First-principles data

CHGNet 0.3.0 (machine-learned potential) gives NiNb2O6 in C2/m a cell volume (Z = 2) of 227.6 Å³ and a volume per atom of 12.64 Å³. DFT-PBEsol gives ScGa3Al2N6 in Cm a cell volume of 276.4 Å³ and a number of atoms in the cell of 24. r2SCAN+D3(BJ)+SOC gives MoVS3Se in Cm a cell volume of 435.2 Å³ and a number of atoms in the cell of 24. hybrid DFT (HSE06) predicts that Cu3BO3 in R32 has a cell volume (hexagonal axes, 21 atoms) of 252.0 Å³ and a volume per atom of 12.00 Å³. r2SCAN+U predicts that RbMnPuBr6 in P-31c has a cell volume of 687.8 Å³, a number of atoms in the cell of 18 and a volume per atom of 38.21 Å³. DFT (r2SCAN) gives Ac2AgO4 in I4/mmm a cell volume (Z = 2) of 232.7 Å³ and a volume per atom of 16.62 Å³. DFT-PBEsol predicts that SrPd5Sn3 in Pnma has a cell volume (Z = 4) of 699.1 Å³ and a volume per atom of 19.42 Å³. r2SCANh gives Cu2GaBS4 in I-4 a cell volume of 260.2 Å³ and a number of formula units Z of 2. DFT-PBE predicts that CrFe3O6 in R3 has a cell volume (hexagonal axes, 30 atoms) of 302.4 Å³ and a volume per atom of 10.08 Å³. DFT (r2SCAN) gives trinickel boride (Ni3B) in I-4 a cell volume of 289.6 Å³ and a number of formula units Z of 8. DFT (r2SCAN) gives YZnSi in I41md a cell volume of 235.3 Å³ and a number of formula units Z of 4. DFT-PBEsol predicts that ScIn2AlN4 in Cmmm has a cell volume of 180.3 Å³ and a number of formula units Z of 2. DFT (r2SCAN) predicts that Ga5Al3Bi8 in Amm2 has a cell volume of 1028 Å³ and a number of formula units Z of 2. PET-OMat-S (machine-learned potential) gives iron (Fe) in Fd-3m a cell volume of 287.9 Å³ and a number of atoms in the cell of 24. PBE+D3(BJ) gives ScSbS3 in C2/m a cell volume (Z = 4) of 416.2 Å³. r2SCAN+D3(BJ) gives MgSn5O6 in Cm a cell volume (24 atoms) of 407.4 Å³. hybrid DFT (HSE06) gives barium titanate (BaTiO3) in C2/m a cell volume (20 atoms) of 329.9 Å³. hybrid DFT (HSE06) predicts that MgAl2SiN4 in Pmn21 has a cell volume of 167.5 Å³ and a number of formula units Z of 2. DFT (r2SCAN) gives TaNb4Ge3 in I4/mcm a cell volume (32 atoms) of 533.0 Å³. r2SCAN+rVV10 predicts that PbSnGeCl6 in P42nm has a cell volume of 538.0 Å³ and a number of formula units Z of 2. DFT (r2SCAN) gives Sc5Mg6Zr in Cmmm a cell volume (Z = 2) of 552.7 Å³. PET-OMAD-S (machine-learned potential) gives Au3Sn4 in C2/m a cell volume of 328.2 Å³ and a number of atoms in the cell of 14. DFT (r2SCAN) gives Y2Fe3Al in R-3m a cell volume (hexagonal axes) of 314.6 Å³ and a number of formula units Z of 3. DFT (LDA) predicts that RbCoSe2 in I-4m2 has a cell volume of 186.6 Å³ and a number of atoms in the cell of 8. MACE-MPA-0 (machine-learned potential) predicts that TiCo3Al2 in P4/mmm has a cell volume of 73.01 Å³ and a number of formula units Z of 1. DFT (r2SCAN) gives LaIrPtGe2 in P4/nmm a cell volume of 189.8 Å³, a number of formula units Z of 2 and a volume per atom of 18.98 Å³. DFT-PBEsol predicts that NaYO2 in R-3m has a cell volume (hexagonal axes, 12 atoms) of 164.4 Å³. DFT-PBEsol predicts that Ta3Ti4 in I4/mmm has a cell volume of 235.9 Å³, a number of atoms in the cell of 14 and a volume per atom of 16.85 Å³. DFT (r2SCAN) gives NaCo2B2 in I4/mmm a cell volume (Z = 2) of 126.7 Å³. DFT (r2SCAN) gives NaSn3 in Pm-3m a cell volume of 104.5 Å³ and a number of atoms in the cell of 4. DFT (r2SCAN) predicts that L12 Fe3Pd in Pm-3m has a cell volume of 52.01 Å³ and a number of atoms in the cell of 4. DFT (r2SCAN) predicts that NbMoGe2Sb2 in Pmma has a cell volume of 224.3 Å³, a number of atoms in the cell of 12 and a volume per atom of 18.69 Å³.